| Formula | Space group | Method | Result |
|---|---|---|---|
| α-eucryptite (LiAlSiO$_{4}$) | - | DFT (r2SCAN) | effective mass of electrons 0.51 m₀ |
| ZrSe | I4$_{1}$md | r2SCAN+rVV10 | density ρ 7.08 g cm⁻³; energy relative to the most stable decomposition products 18 meV atom⁻¹; cohesion energy 5.92 eV/atom; D(E$_{F}$) 0.01 per eV per atom |